{"formula": "AlB2-type ZrB2", "sg": "P6/mmm", "xc": "r2SCAN", "ρλ along the c-axis [10⁻¹⁶ Ω m²]": 24.95}
{"formula": "rock-salt ScAs", "sg": "Fm-3m", "case": "-1.2% biaxial strain in the (001) plane", "xc": "PBE", "ρλ along the c-axis [10⁻¹⁶ Ω m²]": 37.04}
{"formula": "HfWMoC2", "sg": "R3m", "xc": "r2SCAN", "ρλ along the c-axis [10⁻¹⁶ Ω m²]": 10.43}
{"formula": "tetragonal InSbZn", "sg": "P4/nmm", "xc": "PBEsol", "ρλ along the c-axis [10⁻¹⁶ Ω m²]": 26.97}
{"formula": "CsCl-type RuZr", "case": "-3% (001) biaxial strain", "xc": "PBEsol", "ρλ along the c-axis [10⁻¹⁶ Ω m²]": 11.70, "strain energy [meV/atom]": 36.57, "direction-averaged in-plane stress σ_ip (positive for tension) [GPa]": -12.12}
{"formula": "L11 CuPt", "xc": "r2SCAN", "ρλ along the c-axis [10⁻¹⁶ Ω m²]": 15.27}
{"formula": "IrO2", "sg": "P42/mnm", "case": "at 3 GPa", "xc": "r2SCAN", "ρλ along the c-axis [10⁻¹⁶ Ω m²]": 15.95}
{"formula": "γ-TiAl", "sg": "P4/mmm", "case": "1 + 1 superlattice", "xc": "r2SCAN", "ρλ along the c-axis [10⁻¹⁶ Ω m²]": 10.63}
{"formula": "tetragonal NiRu", "sg": "P4/mmm", "xc": "PW91", "ρλ along the c-axis [10⁻¹⁶ Ω m²]": 4.444}
{"formula": "B2 cobalt monoaluminide", "case": "under uniaxial strain of -2% in the [001] direction", "xc": "r2SCAN", "ρλ along the c-axis [10⁻¹⁶ Ω m²]": 21.54, "strain energy [meV/atom]": 4.487, "uniaxial normal stress (compression negative) [GPa]": -6.269}
{"formula": "trigonal Ga3Pt2", "sg": "P-3m1", "case": "+0.75% (0001) biaxial strain", "xc": "PBEsol", "ρλ along the c-axis [10⁻¹⁶ Ω m²]": 22.89, "strain energy [meV/atom]": 0.824, "direction-averaged in-plane stress σ_ip (positive for tension) [GPa]": 1.268}
{"formula": "hexagonal rhenium diboride", "sg": "P63/mmc", "xc": "PBEsol", "ρλ along the c-axis [10⁻¹⁶ Ω m²]": 6.245}
{"formula": "tetragonal C3Ta2Ti", "sg": "I4/mmm", "xc": "r2SCAN", "ρλ along the c-axis [10⁻¹⁶ Ω m²]": 8.637}
{"formula": "hexagonal CdCuSi", "sg": "P63/mmc", "xc": "PBEsol", "ρλ along the c-axis [10⁻¹⁶ Ω m²]": 6.268}
{"formula": "tetragonal LiNa2", "sg": "I4/mcm", "xc": "r2SCAN", "ρλ along the c-axis [10⁻¹⁶ Ω m²]": 12.50}
{"formula": "tetragonal tantalum trialuminide", "sg": "I4/mmm", "case": "same cell size and shape as HfAl3", "xc": "r2SCAN", "ρλ along the c-axis [10⁻¹⁶ Ω m²]": 40.54}
{"formula": "rutile-type ruthenia", "xc": "r2SCAN", "ρλ along the c-axis [10⁻¹⁶ Ω m²]": 14.74}
{"formula": "cubic CdNNi3", "sg": "Pm-3m", "case": "+2% (001) biaxial strain", "xc": "PBEsol", "ρλ along the c-axis [10⁻¹⁶ Ω m²]": 12.31, "strain energy [meV/atom]": 9.150, "direction-averaged in-plane stress σ_ip (positive for tension) [GPa]": 6.344}
{"formula": "hcp elemental cadmium", "xc": "PBEsol", "ρλ along the c-axis [10⁻¹⁶ Ω m²]": 10.57}
{"formula": "trigonal CN2Ta2V", "sg": "P3m1", "case": "same cell size and shape as Ta2NbCN2", "xc": "PBEsol", "remark": "doubtful", "ρλ along the c-axis [10⁻¹⁶ Ω m²]": 133.2}
{"formula": "tetragonal HfN3Ti2", "sg": "I4/mmm", "xc": "r2SCAN", "remark": "doubtful", "ρλ along the c-axis [10⁻¹⁶ Ω m²]": 21.67}
{"formula": "tetragonal GeMoW", "sg": "I-4m2", "xc": "r2SCAN", "ρλ along the c-axis [10⁻¹⁶ Ω m²]": 8.830}
{"formula": "tetragonal HfN3Zr2", "sg": "I4/mmm", "xc": "r2SCAN", "ρλ along the c-axis [10⁻¹⁶ Ω m²]": 15.29}
{"formula": "rhombohedral Mg2Ni3P", "sg": "R-3m", "xc": "PBEsol", "ρλ along the c-axis [10⁻¹⁶ Ω m²]": 5.972}